r2SCAN+rVV10 predicts that monoclinic tantalum selenide (TaSe3) in P2_1/m, no. 11 has a resistivity × MFP, worst axis of 225 ×10⁻¹⁶ Ω m².
r²SCAN predicts that orthorhombic V-Co-Rh compound V2Co3Rh3 in Pmmm, no. 47 has a resistivity × MFP, worst axis of 13.3 ×10⁻¹⁶ Ω m² and a spin polarization P of the electric current of -40 %.
r²SCAN gives HfBe in Cmcm a resistivity × MFP, worst axis of 16.5 ×10⁻¹⁶ Ω m² and a spin polarization P of the electric current of 18 %.
r²SCAN predicts that tetragonal ordered Ni3Ge0.8Si0.2 in P4/mmm, no. 123 has a resistivity × MFP, worst axis of 42.5 ×10⁻¹⁶ Ω m² and a spin polarization P of the electric current of 2 %.
r2SCAN+rVV10 gives trigonal BrCuS in P-3m1, no. 164 a resistivity × MFP, worst axis of 68.9 ×10⁻¹⁶ Ω m².
r²SCAN predicts that monoclinic Zr-In-Ga compound Zr4In5Ga2 in P2/m, no. 10 has a resistivity × MFP, worst axis of 49.5 ×10⁻¹⁶ Ω m².
r²SCAN gives tetragonal Li-V-Ru compound LiV4Ru5 in P4/mmm, no. 123 a resistivity × MFP, worst axis of 46.3 ×10⁻¹⁶ Ω m² and a spin polarization P of the electric current of 2 %.
r²SCAN gives tetragonal Ti-V-Cr compound TiV4Cr in P4/mmm, no. 123 a resistivity × MFP, worst axis of 20.1 ×10⁻¹⁶ Ω m² and a spin polarization P of the electric current of 4 %.
r²SCAN predicts that Y4Ni11In20 in C2/m has a resistivity × MFP, worst axis of 63.2 ×10⁻¹⁶ Ω m².
r²SCAN predicts that monoclinic nickel platinum silicide (Ni3PtSi4) in P2_1/m, no. 11 has a resistivity × MFP, worst axis of 22.8 ×10⁻¹⁶ Ω m².
r²SCAN gives hexagonal Ho-Cu-Pb compound HoCuPb in P6_3mc, no. 186 a resistivity × MFP, worst axis of 127 ×10⁻¹⁶ Ω m².
r²SCAN gives orthorhombic scandium rhodium telluride (Sc7Rh2Te2) in Imm2, no. 44 a resistivity × MFP, worst axis of 81.6 ×10⁻¹⁶ Ω m².
r²SCAN gives rhombohedral Ba-Pt-Cu-Ga compound BaPt2CuGa4 in R-3m, no. 166 a resistivity × MFP, worst axis of 32.0 ×10⁻¹⁶ Ω m².
r2SCAN+rVV10 gives monoclinic strontium calcium yttrium selenide (SrCaY2Se4) in P2/m, no. 10 a resistivity × MFP, worst axis of 27.2 ×10⁻¹⁶ Ω m².
r2SCAN+rVV10 predicts that orthorhombic yttrium tin arsenide (Y2SnAs) in Cmcm, no. 63 has a resistivity × MFP, worst axis of 56.7 ×10⁻¹⁶ Ω m².
r²SCAN predicts that orthorhombic Y-Pt-Ga compound Y2Pt3Ga5 in Cmc2_1, no. 36 has a resistivity × MFP, worst axis of 60.3 ×10⁻¹⁶ Ω m².